Computed values

Al₂B₄AsP₃Sb₂ in Cm | LDA (remark: doubtful: it includes the strain energy of another functional's geometry) | energy of mixing from AlB2P2Sb and AlB2As2Sb in the P3m1 structure: -22.95 meV/atom